Calculated properties

According to r2SCAN, glassy Zr-Y-Cu-Ti (27 at.% Y, 22 at.% Cu and 22 at.% Ti, balance Zr) (remark: a learned potential made the glass) has a Kubo-Greenwood resistivity at 300 K of 203 μΩ cm.
According to r2SCAN, glassy Mg-Cu-Au (28.5 at.% Cu and 1.5 at.% Au, balance Mg) (remark: a learned potential made the glass) has a Kubo-Greenwood resistivity at 300 K of 69.7 μΩ cm.